Calculated properties

| Crystal | Symmetry | Method | Heat capacity at 50 K and constant volume [J/(mol K)] | Heat capacity at 100 K and constant volume [J/(mol K)] | Heat capacity at 200 K and constant volume [J/(mol K)] | Heat capacity at 298 K and constant volume [J/(mol K)] | Heat capacity at 600 K and constant volume [J/(mol K)] | Heat capacity at 1000 K and constant volume [J/(mol K)] | experiment |
|---|---|---|---|---|---|---|---|---|---|
| trigonal MnS<sub>2</sub> | P-3m1, trigonal | r2SCAN+rVV10 | 9.3 | 30.3 | 56.7 | 65.7 | 72.3 | 73.8 | MnS2 (Pa-3): heat capacity 70.1 J/(mol K) (298 K) |
| HoP5 | P21/m | r2SCAN | 26.4 | 63.0 | 107.4 | 126.6 | 143.4 | 147.0 | - |